compound  symmetry  theory  D(EF) [per eV per atom]
Ni9ZnZr2  #123  r²SCAN  0.42
CrPd6Pt2  #2  r²SCAN  1.40
B2Ru5Ta3  #127  r²SCAN  0.12
As2RuSrV  #119  r²SCAN  0.35